First-principles data

Crystal	Symmetry	Theory	Spin magnetic moment of Cr [μB]
Cr2(SO4)3	R-3	r²SCANh	2.43